crystal & space group & case & observed & method & theoretical band gap [eV] \\
\hline
GaAl$_2$P$_2$As & P3m1 & +3% biaxial strain in the (0001) plane & - & LDA (VWN) & 0.89 \\
CuAlTi2O6 & R3 & -3% uniaxial strain along [1-100] & - & PBE+rVV10L & 0.93 \\
TlYSe$_2$ & I4/mcm & - & - & GW (G0W0@PBE) & 2.12 \\
ZrTiNbN3 & I4mm & +1% biaxial strain in the (001) plane & - & DFT (LDA) & 0.00 \\
rock-salt AgCl & Fm-3m & at 4 GPa & AgCl (face-centred cubic, Fm-3m) at ambient pressure: band gap 3.3 eV & DFT-r2SCAN & 1.43 \\
YSeBr & Pmmn & - & - & DFT-HSE06 & 3.25 \\
Y$_3$AgSe$_5$ & Cm & - & - & HSEsol & 1.86 \\
zirconium germanate (ZrGeO$_4$) & I4$_1$/a & - & - & PBE0@PBE & 6.46 \\